First-principles data

When the F$_{\mathrm{Se}}$ defect in Mg$_{3}$Te$_{2}$Se in Cc (under the most favorable growth conditions for the defect) is calculated with r2SCAN+rVV10 with HSE06 band edges, the formation energy E$_{f}$ of the defect with charge +1 for a Fermi level at the top of the valence band is -0.25 eV, the formation energy E$_{f}$ of the defect with charge 0 for a Fermi level at the top of the valence band is 2.07 eV and the formation energy E$_{f}$ of the defect with charge -1 for a Fermi level at the top of the valence band is 4.61 eV.

When the V$_{\mathrm{N}}$ defect in SrMg$_{3}$SiN$_{4}$ in I4$_{1}$/a (Wyckoff position 16f (0.05, 0.08, 0.2)) is calculated with r2SCAN with HSE06 band edges (remark: further charges may be stable), the zero-phonon line for electron capture in charge state +2 is 2.70 eV, the Franck–Condon relaxation energy on electron trapping by the +2 charge state is 0.91 eV, the mean energy of the phonons coupled to electron capture by a center of charge +2 is 57 meV, the Huang–Rhys factor (lower bound) for electron capture in the +2 charge state is 16.0, the classical barrier height E$_{b}$ for radiationless electron capture at defect charge +2 is 0.87 eV and the free-to-bound emission peak (radiative electron capture, initial q = +2) is 1.78 eV.

When C6H18N4O4 in P21/c is calculated with r2SCAN+rVV10, the mean atoms-in-molecules (AIM) charge on C is 0.84 e, the mean atoms-in-molecules (AIM) charge on H is 0.30 e, the mean atoms-in-molecules (AIM) charge on O is -1.24 e and the mean atoms-in-molecules (AIM) charge on N is -1.35 e.

When Gd2PCl2 in P-3m1 is calculated with r2SCAN+rVV10, the average atomic basin volume of gadolinium from Bader analysis is 17.5 Å³, the average atomic basin volume of phosphorus from Bader analysis is 28.6 Å³ and the average atomic basin volume of chlorine from Bader analysis is 31.3 Å³.

We ran DFT (r2SCAN) on CaRh$_{2}$O$_{6}$ in P$\bar{3}$1m and found that its O-site V$_{zz}$ is -6.71 ×10²¹ V/m², its asymmetry parameter of the electric field gradient at O is 0.77, its modulus of the oxygen nuclear quadrupole coupling e²Qq/h is 4.15 MHz and its frequency of the uppermost O NQR line is 1.14 MHz.

We ran DFT (r2SCAN) on Sc2GeTe in R-3m and found that its bare plasma frequency ω$_{pl}$ is 2.19 eV, its root-mean-square Fermi velocity is 5.77 ×10⁵ m/s, its ρ$_{0}$ × λ is 59.8 ×10⁻¹⁶ Ω m², its min. plasma freq. is 2.08 eV, its Drude plasma energy (maximum over directions) is 2.24 eV and its resistivity × MFP along the best axis is 57.5 ×10⁻¹⁶ Ω m².

When K3Cr2UTe6 in C2/m is calculated with r2SCAN+rVV10, the average volume per atom is 32 A^3/atom.

When NiCr(PO$_{4}$)$_{2}$ in P1 is calculated with r2SCAN+U, the ΔE$_{f}$ is -2.1 eV per atom.

When BaMnPtO$_{6}$ in P312 (600 K) is calculated with DFT (r2SCAN), the median group velocity of heat-carrying phonons along the direction of highest thermal conductivity is 1.9 km s⁻¹ and the τ$_{median}$ of heat carriers along the axis of largest κ is 3.9 ps.

We ran DFT (r2SCAN) on Al4P3As in R3m (at 2 GPa) and found that its lowest optical phonon frequency at Γ (imaginary shown as negative) is 73.65 cm⁻¹, its directionally averaged lattice thermal conductivity κ$_{L}$ at 300 K is 59.24 W/m-K, its lattice thermal conductivity perpendicular to the c axis at 300 K is 70.75 W/m-K and its direction-averaged lattice contribution to the thermal conductivity at 300 K with every element isotopically pure is 59.24 W/m-K.

When BiRuO4 in P21/c is calculated with DFT (r2SCAN) (remark: has imaginary modes), the largest imaginary phonon frequency is -15 cm⁻¹ and the ω$_{max}$ is 732 cm⁻¹.

We ran optB86b-vdW on NaAuPbTe$_{2}$ in P2/c and found that its ΔE$_{f}$ is -0.4 eV per atom.

When the 119Sn Mössbauer effect in Ca$_{2}$Sn$_{2}$S$_{5}$ in Cmc2$_{1}$ is calculated with r2SCAN+rVV10, the ⟨δ⟩ relative to CaSnO$_{3}$ or SnO$_{2}$ is 2.41 mm/s.

We ran r2SCAN+rVV10 on La$_{5}$RhTe$_{4}$ in C2/m and found that its incompressibility is 56 GPa.

When RbBa$_{2}$TaO$_{5}$ in Immm (-1.6% (010) biaxial strain) is calculated with GW (G0W0@HSE06), the computed E$_{g}$ is 5.2 eV.

We ran DFT (r2SCAN) on Ba$_{2}$Pt$_{4}$AgSb$_{3}$ in P$\bar{4}$m2 and found that its σ$_{abs}$/V for a small spherical nanoparticle in water at λ = 400–700 nm is 21 μm²/μm³ and its σ$_{abs}$/V for a small spherical nanoparticle in water at λ = 700–1350 nm is 8.4 μm²/μm³.

We ran BEEF-vdW on ScNi$_{3}$Si$_{2}$ in P6/mmm and found that its ΔE$_{f}$ is -0.7 eV per atom.

We ran hybrid DFT (HSE06) on Mg$_{3}$Zn$_{2}$S$_{2}$Te$_{3}$ in Imm2 and found that its computed E$_{g}$ is 2.4 eV.

When the Mg$_{\mathrm{Zn}}$-N$_{\mathrm{O}}$ associate in IGZO in P2/m (chemically ordered alloy) is calculated with hybrid DFT (HSE06), the complex binding energy (positive = bound) for E$_{F}$ at midgap is -0.16 eV, the complex binding energy (positive = bound) for E$_{F}$ at the CBM is -0.08 eV and the complex binding energy (positive = bound) for neutral pair from neutral constituents is -0.16 eV.

When BaAu$_{2}$F$_{8}$ in I$\bar{4}$ is calculated with DFT (r2SCAN), the vibrational free energy at 50 K is 46 meV/atom, the vibrational free energy at 100 K is 41 meV/atom, the vibrational free energy at 200 K is 22 meV/atom, the vibrational free energy at 298 K is -7 meV/atom, the vibrational free energy at 600 K is -134 meV/atom and the vibrational free energy at 1000 K is -359 meV/atom.

We ran DFT (r2SCAN) on Ca3Au4Zn4 in Immm and found that its computed E$_{g}$ is 0.0 eV.

When interstitial Li diffusion in alumina (θ-phase, +1 charge state) is calculated with hybrid DFT (HSE06) (remark: this method missed its lab check), the migration energy along the [0 1 0] direction is 0.37 eV.

We ran DFT (r2SCAN) on RbNaMgZnAs$_{2}$ in Pmm2 and found that its energy relative to the composition-weighted average of RbNaMg$_{2}$As$_{2}$ and RbNaZn$_{2}$As$_{2}$ in their P4mm forms is -8.222 meV/atom.

We ran DFT-LDA on a two-dimensional (2D) nanosheet of Ca$_{2}$MnBr$_{6}$ in C2/m (2 ML) (remark: doubtful) and found that its m$_{h}$* (harmonic average over directions) is 1.054 mₑ.